- AgGaTeSe (space group Cc), F on Se's site: r2SCAN+rVV10 with HSE06 band edges ZPL position for electron capture by a center of charge 0 0.95 eV, mean phonon energy ħω for electron capture at q = 0 15 meV, classical CC-diagram barrier to nonradiative electron trapping by a defect of charge 0 0.01 eV